Calculated properties

Crystal; Space group; Case; Method; Result
CaCdAsH; P63mc; -; PBEsol+D3(BJ)-ATM; "lowest optical phonon at the zone centre (negative if imaginary) 64.04 cm⁻¹; mean electronic relative permittivity 9.684; long-wavelength refractive index (mean over directions) 3.112"
rhombohedral La3Ni7Ru2; R-3m; -; DFT-r2SCAN; "states at the Fermi level per eV per atom of its element (La 5d) 0.28; states at the Fermi level per eV per atom of its element (La 4f) 0.030; states at the Fermi level per eV per atom of its element (Ni 3d) 0.50; states at the Fermi level per eV per atom of its element (Ru 4d) 0.54"
InGaTe3; Cc; electrons; HSE06 with spin–orbit coupling; "Seebeck coefficient at 900 K (doping 1e+18 per cm³) -649 μV/K; Seebeck coefficient at 900 K (doping 1e+19 per cm³) -454 μV/K; Seebeck coefficient at 900 K (doping 1e+20 per cm³) -262 μV/K; Seebeck coefficient at 900 K (doping 1e+21 per cm³) -109 μV/K"
monoclinic Co3Sn2Si6; C2/m; no spin; DFT-r2SCAN; energy of formation -0.27 eV per atom
tetragonal Cs5Bi2At; I4/mcm; -; r2SCAN+rVV10; "field gradient Vzz (Bi) 103 ×10²¹ V/m²; field gradient's asymmetry (Bi) 0.14; quadrupole coupling size (Bi) 1055 MHz; highest NQR line (Bi) 176 MHz; field gradient Vzz (At) -4.73 ×10²¹ V/m²; field gradient's asymmetry (At) 0.00"
CaPt2Al5; Immm; -; DFT-r2SCAN; "width of hyperbolic range 0.00 eV; mean interband ε2 from 800 to 2500 nm 34"
rhombohedral BiFeO3; R3c; start: r²SCAN; G₀W₀@r2SCAN; "band gap by G0W0 from r2SCAN 2.85 eV; least direct gap within one spin by G0W0 from r2SCAN 2.91 eV; splitting of the conduction edge between the spins by G0W0 from r2SCAN 0.00 eV; splitting of the valence edge between the spins by G0W0 from r2SCAN 0.00 eV"
cubic PZO; Pm-3m; -; r2SCAN with spin–orbit coupling; "valence spin splitting 0.00 meV; valence spin splitting coefficient α 0.00 eV Å; conduction spin splitting 0.00 meV; conduction spin splitting coefficient α 0.00 eV Å"